Simulation summary

| formula | functional | remark | result |
|---|---|---|---|
| niobium(110) (Im-3m)/yttrium scandate (001) (Pnma) contact | r²SCAN+rVV10 with HSE06 band edges | this method failed a lab check: a barrier's change between two metals on one substrate | electron barrier 1.79 eV; hole barrier 4.51 eV |
| niobium nitride (100) (Fm-3m)/copper zinc silicon sulfide (110) (Pmn2_1) contact | r²SCAN+rVV10 with HSE06 band edges | this method failed a lab check: a barrier's change between two metals on one substrate | electron barrier 1.10 eV; hole barrier 1.60 eV |
| film of gold(111) on rutile-structured germanium dioxide (100) | r²SCAN+rVV10 with HSE06 band edges | - | electron barrier -0.03 eV |
| single-layer arsenene in contact with antimony(0001) | r²SCAN+rVV10 with HSE06 band edges | this method failed a lab check: a barrier's change between two contacts, against spectra | electron barrier 0.558 eV; hole barrier 1.547 eV |